triclinic Hg4CdSeTe4 in P1, No. 1; LDA (remark: doubtful: it includes the strain energy of another functional's geometry); ΔE_mix vs. I-4 Cd5SeTe4 and I-4 Hg5SeTe4 0.964 meV per atom